We ran r2SCAN meta-GGA on NaLuBeSe$_{3}$ (sodium lutetium beryllium selenide) (Cmcm) and found that its electron density of states mass is 0.62 m_e, its effective density of conduction states at 300 K is 1.2e+19 per cm³, its distance to the next conduction band is 0.37 eV, its hole mass is 0.64 m_e, its hole density of states mass is 2.6 m_e and its effective density of valence states at 300 K is 1e+20 per cm³.
We ran r2SCAN+rVV10 on Ga$_{2}$GeTe (I-42d) and found that its electron density of states mass is 0.053 m_e, its effective density of conduction states at 300 K is 3.1e+17 per cm³, its distance to the next conduction band is 0.41 eV, its hole mass is 0.31 m_e, its hole density of states mass is 0.84 m_e and its effective density of valence states at 300 K is 1.9e+19 per cm³.
We ran r2SCAN+U on Sr$_{3}$Co$_{2}$NbO$_{9}$ (strontium cobalt niobium oxide) (C2) and found that its electron density of states mass is 1.8 m_e, its effective density of conduction states at 300 K is 6.1e+19 per cm³, its distance to the next conduction band of its spin is 0.70 eV, its hole mass is 0.93 m_e, its hole density of states mass is 1.7 m_e and its effective density of valence states at 300 K is 5.4e+19 per cm³.
We ran r2SCAN+rVV10 on C$_{11}$H$_{14}$O$_{3}$S$_{2}$ (P2$_{1}$) and found that its electron density of states mass is 11 m_e, its effective density of conduction states at 300 K is 9.6e+20 per cm³, its distance to the next conduction band is 0.00 eV, its hole mass is 4.2 m_e, its hole density of states mass is 4.7 m_e and its effective density of valence states at 300 K is 2.6e+20 per cm³.